monoclinic PbCd2ZnSe4 (Pm), -2.4% biaxial strain in the (001) plane | r²SCAN | lowest optical-branch frequency at the BZ center (negative for an imaginary mode): 20.64 1/cm
tetragonal Pd5CuBe3 (I4mm) | r²SCAN | ΔEf: -0.5 eV per atom